First-principles data

According to SevenNet-0 (machine-learned potential), the nickel zinc carbide Ni6Zn2C (P4/mmm) has a volume of the conventional unit cell of 99.22 Å³ and a number of atoms in the cell of 9.